{"formula": "Sc4SiTe3", "sg": "P2/c", "case": "(10-1) surface, ending in Sc over Sc2SiTe3", "xc": "r2SCAN meta-GGA", "E_surf [J m⁻²]": 0.53}
{"formula": "Mg4ZnIn3", "sg": "P4/mmm", "case": "(104) surface", "xc": "r2SCAN+rVV10", "E_surf [J m⁻²]": 0.68}
{"formula": "Nb6VPd", "sg": "I4/mmm", "case": "(100) surface, 11.4 Å film", "xc": "HSE06 hybrid DFT", "remark": "doubtful: it includes the strain energy of another functional's geometry", "E_surf [J m⁻²]": 2.32}
{"formula": "CN2Na2(010) surface", "sg": "C2/m, no. 12", "xc": "r2SCAN meta-GGA", "E_surf [J m⁻²]": 0.35}
{"formula": "AgH2LiO8Si2Zn2(001) surface", "sg": "P1, no. 1", "xc": "r2SCAN+D4", "E_surf [J m⁻²]": 0.46}
{"formula": "beta-BaO8P2Zr(0001) surface", "xc": "r2SCAN meta-GGA", "remark": "may be polar", "E_surf [J m⁻²]": 2.08}
{"formula": "PtPd3Bi8", "sg": "R-3", "case": "(0001) surface, 3.9 Å film", "xc": "PET-OMAD-S (machine-learned potential)", "E_surf [J m⁻²]": 0.36}
{"formula": "Ge2HfNi2Ti(100) surface", "sg": "P-4m2, no. 115", "case": "no spin", "xc": "r2SCAN meta-GGA", "remark": "may be polar", "E_surf [J m⁻²]": 2.35}
{"formula": "tetragonal Mo5Si3(001) surface", "xc": "r2SCAN meta-GGA", "E_surf [J m⁻²]": 2.42}
{"formula": "C6Ga6Lu4Mo3Nb5(133) surface", "sg": "Cm, no. 8", "xc": "GGA-PBEsol", "E_surf [J m⁻²]": 2.03}
{"formula": "YPd2In", "sg": "P63/mmc", "case": "(10-11) surface", "xc": "r2SCAN meta-GGA", "E_surf [J m⁻²]": 1.33}
{"formula": "Rb2TeSe4", "sg": "C2/m", "case": "(22-1) surface", "xc": "r2SCAN+rVV10", "E_surf [J m⁻²]": 0.32}
{"formula": "BCuIr2(100) surface", "sg": "Cmcm, no. 63", "xc": "r2SCAN meta-GGA", "E_surf [J m⁻²]": 2.21}
{"formula": "Ge4Pd3(11-20) surface", "sg": "R-3m, no. 166", "case": "7.9 Å film", "xc": "r2SCAN meta-GGA", "E_surf [J m⁻²]": 0.97}
{"formula": "BaScP", "sg": "P4/nmm", "case": "(100) surface, 10.5 Å film", "xc": "r2SCAN meta-GGA", "E_surf [J m⁻²]": 0.81}
{"formula": "Ag4CaMg8(110) surface", "sg": "I4/mmm, no. 139", "xc": "r2SCAN meta-GGA", "E_surf [J m⁻²]": 0.93}
{"formula": "Ni5Sc4Zr(101) surface", "sg": "P4/mmm, no. 123", "case": "9.2 Å film", "xc": "r2SCAN meta-GGA", "E_surf [J m⁻²]": 1.94}
{"formula": "F3N(01-1) surface", "sg": "P-1, no. 2", "xc": "r2SCAN+rVV10", "E_surf [J m⁻²]": 0.09}
{"formula": "Cu2O5Sr3(010) surface", "sg": "Immm, no. 71", "case": "3.9 Å film", "xc": "HSE06 hybrid DFT", "remark": "doubtful: it includes the strain energy of another functional's geometry", "E_surf [J m⁻²]": 0.97}
{"formula": "BiCa2MgSb(010) surface", "sg": "Cmc2_1, no. 36", "case": "8.7 Å film", "xc": "GGA-PBEsol", "E_surf [J m⁻²]": 0.60}
{"formula": "Ca7Pd8Y(110) surface", "sg": "Pm-3m, no. 221", "xc": "r2SCAN meta-GGA", "E_surf [J m⁻²]": 0.82}
{"formula": "CaMgNi4(210) surface", "sg": "F-43m, no. 216", "xc": "r2SCAN meta-GGA", "E_surf [J m⁻²]": 1.58}
{"formula": "Ba3Sr4O7", "sg": "Immm", "case": "(011) surface, ending in half a plane of O over Sr, O, Sr, O and Ba", "xc": "r2SCAN meta-GGA", "E_surf [J m⁻²]": 0.66}
{"formula": "Ge4Ta3Zr2(010) surface", "sg": "P2_1/c, no. 14", "case": "10.4 Å film", "xc": "PET-OMAD-S (machine-learned potential)", "E_surf [J m⁻²]": 2.23}
{"formula": "CdO", "sg": "Fm-3m", "case": "(100) surface", "expt.": "CdO (Fm-3m): mean surface energy = 0.5 J/m² (rough surface enthalpy from heat of dissolution of powder, heat of solution calorimetry)", "xc": "GGA-PBEsol", "E_surf [J m⁻²]": 0.69}
{"formula": "NiPtSi2(001) surface", "sg": "P2_1/m, no. 11", "case": "no spin", "xc": "r2SCAN meta-GGA", "E_surf [J m⁻²]": 1.58}
{"formula": "C49-Si2Ti(130) surface", "xc": "r2SCAN meta-GGA", "E_surf [J m⁻²]": 1.73}
{"formula": "Rh4SbZn3(100) surface", "sg": "I4/mmm, no. 139", "xc": "r2SCAN meta-GGA", "E_surf [J m⁻²]": 1.55}
{"formula": "La2Zn17", "sg": "R-3m", "case": "(01-12) surface, ending in half a plane of Zn over La", "xc": "r2SCAN meta-GGA", "E_surf [J m⁻²]": 1.29}
{"formula": "Ba2Bi2OSr2(210) surface", "sg": "I4/mmm, no. 139", "case": "outermost layer Ba2Bi2OSr2, subsurface Ba2Bi2OSr2", "xc": "r2SCAN+rVV10", "E_surf [J m⁻²]": 0.89}
{"formula": "AsCa2LiS4Y2(101) surface", "sg": "C2/m, no. 12", "xc": "r2SCAN+rVV10", "E_surf [J m⁻²]": 0.71}
{"formula": "AgFO(110) surface", "sg": "P-1, no. 2", "xc": "r2SCAN meta-GGA", "E_surf [J m⁻²]": 0.27}